Computed values

| compound | symmetry | functional | net magnetic moment [μB/formula unit] |
|---|---|---|---|
| RbK2GeF8 | P2/m | r2SCAN | 0.00 |